Calculated properties

## Ga$_3$InAs$_4$ (space group #25)
LDA results
volume of the conventional unit cell: 187.9 Å³
number of formula units Z: 1

## Zn$_{12}$Au$_6$Ni (space group #166)
r2SCAN results
volume of the conventional unit cell (hexagonal axes, 57 atoms): 897.8 Å³

## TaTiC$_2$ (space group #141)
PBEsol results
volume of the conventional unit cell (16 atoms): 167.1 Å³
volume per atom: 10.45 Å³

## Pb$_2$STe (space group #122)
PET-OMAD-S (machine-learned potential) results
volume of the conventional unit cell: 638.0 Å³
number of formula units Z: 4
volume per atom: 39.88 Å³

## Cu$_2$Pd$_3$ (space group #166)
r2SCAN results
volume of the conventional unit cell (hexagonal axes): 205.3 Å³
number of formula units Z: 3

## Tc$_7$SiO$_{24}$ (space group #148)
r2SCAN results
volume of the conventional unit cell (hexagonal axes, 96 atoms): 1136 Å³
volume per atom: 11.83 Å³

## YAuAgIn (space group F-43m)
r2SCAN+rVV10 results
volume of the conventional unit cell: 329.3 Å³
number of atoms in the cell: 16

## Zn$_4$AsPN$_6$ (space group #8)
MACE-MPA-0 (machine-learned potential) results
volume of the conventional unit cell (24 atoms): 273.7 Å³

## Mn$_2$K$_3$O$_8$ (space group #166)
r2SCAN+U results
volume of the conventional unit cell (hexagonal axes, Z = 3): 600.6 Å³

## Ge<sub>4</sub>SSeSn<sub>4</sub>Te<sub>6</sub> (space group Pm, No. 6)
PET-OMat-S (machine-learned potential) results
volume of the conventional unit cell: 469.6 Å³
number of formula units Z: 1
volume per atom: 29.35 Å³

## ZrHf$_3$N$_3$ (space group #160)
PBEsol results
volume of the conventional unit cell (hexagonal axes): 275.8 Å³
number of formula units Z: 3

## V6MoMn (space group P4/mmm)
PBEsol results
volume of the conventional unit cell: 102.3 Å³
number of formula units Z: 1
volume per atom: 12.79 Å³

## Sc (space group #166)
MACE-MPA-0 (machine-learned potential) results
volume of the conventional unit cell (hexagonal axes): 219.8 Å³
number of atoms in the cell: 9

## Sb$_2$MnFeO$_6$ (space group #146)
PBEsol results
remark: not the ground state
volume of the conventional unit cell (hexagonal axes, 30 atoms): 356.9 Å³

## BaIn2O4 (space group R-3m)
HSE06+D3 results
volume of the conventional unit cell (hexagonal axes): 356.2 Å³
number of formula units Z: 3
volume per atom: 16.96 Å³

## CAtN (space group R3m)
HSE06+D3 results
volume of the conventional unit cell (hexagonal axes): 264.2 Å³
number of formula units Z: 3

## dolomite MgCaC$_2$O$_6$ (space group #148)
PBEsol results
volume of the conventional unit cell (hexagonal axes): 318.7 Å³
number of atoms in the cell: 30

## NiCs$_2$Sb$_2$ (space group #63)
r2SCAN results
volume of the conventional unit cell (Z = 4): 760.0 Å³

## Zn$_2$CaN$_2$ (space group #164)
r2SCAN results
volume of the conventional unit cell: 61.40 Å³
number of atoms in the cell: 5

## Ti$_4$C$_3$ (space group #160)
MEAM (force field) results
remark: doubtful: it relaxed to a cell whose proportions differ from the given one's by over 8%
volume of the conventional unit cell (hexagonal axes, Z = 3): 252.2 Å³
volume per atom: 12.01 Å³

## SbNbCl$_8$ (space group #3)
MACE-MPA-0+D3(BJ) (machine-learned potential) results
volume of the conventional unit cell: 291.7 Å³
number of atoms in the cell: 10

## Pd$_2$SbPo (space group #187)
r2SCAN+rVV10 results
volume of the conventional unit cell (Z = 1): 87.44 Å³
volume per atom: 21.86 Å³

## La3MgBi5 (space group P63/mcm)
r2SCAN+rVV10 results
volume of the conventional unit cell: 545.0 Å³
number of formula units Z: 2

## Al$_2$Zn$_5$Hg$_2$Se$_6$S$_4$ (space group #115)
r2SCAN+rVV10 results
volume of the conventional unit cell: 438.1 Å³
number of atoms in the cell: 19

## MgCa$_2$P$_2$O$_8$ (space group #166)
PBE results
volume of the conventional unit cell (hexagonal axes, 39 atoms): 442.4 Å³

## C$_4$H$_5$N$_3$O$_5$ (space group #2)
rVV10 results
volume of the conventional unit cell: 322.4 Å³
number of atoms in the cell: 34

## Cd2Si2P3Sb (space group C2)
r2SCAN+rVV10 results
volume of the conventional unit cell: 368.1 Å³
number of formula units Z: 2
volume per atom: 23.01 Å³

## Ti4N5 (space group I4/m)
PBE results
volume of the conventional unit cell (18 atoms): 184.9 Å³

## AgGeBr$_3$ (space group #161)
r2SCAN+rVV10 results
volume of the conventional unit cell (hexagonal axes, 30 atoms): 830.7 Å³
volume per atom: 27.69 Å³

## Li$_4$Mn$_3$FeB$_4$O$_{12}$ (space group #1)
r2SCAN+U results
volume of the conventional unit cell (24 atoms): 238.8 Å³
volume per atom: 9.950 Å³

## ZnCu$_2$GeTe$_4$ (space group #121)
r2SCAN results
volume of the conventional unit cell: 435.1 Å³
number of atoms in the cell: 16

## ZnKSO$_4$F (space group #15)
r2SCAN+D3(BJ)-ATM results
volume of the conventional unit cell (32 atoms): 411.3 Å³
volume per atom: 12.85 Å³